Computed values

hexagonal Hf6FeBi2 (P-62m)
functional: r2SCAN
theoretical band gap with spin-orbit coupling: 0.00 eV

hexagonal Ba4SrIn5Sn (P-6m2)
functional: r2SCAN
theoretical band gap with spin-orbit coupling: 0.00 eV